Computed values

DFT-r2SCAN gives BaCeSn2S6 (Pmc21) a degree of spin polarization of the current of -12 %.
DFT-r2SCAN gives Am2(CN2)3 (C2/m) a degree of spin polarization of the current of 100 %.
r²SCAN+rVV10 gives orthorhombic FrZnAmSe₃ (Cmcm, #63) a degree of spin polarization of the current of 100 %.
r²SCAN+rVV10 gives rhombohedral Rb₃Pu₃SnTe₈ (R-3m, #166) a degree of spin polarization of the current of -45 %.
DFT-r2SCAN gives monoclinic Na₃Pd₅F₁₂ (C2/m, #12) a degree of spin polarization of the current of -100 %.
DFT-r2SCAN predicts that monoclinic Na₄Pd₃IrO₈ (C2/m, #12) has a degree of spin polarization of the current of -100 %.
r²SCAN+U gives rhombohedral Ba₂Cr₇O₁₄ (R-3m, #166) a degree of spin polarization of the current of 100 %.
DFT-r2SCAN predicts that monoclinic NaMnTiS₄ (P2/m, #10) has a degree of spin polarization of the current of 100 %.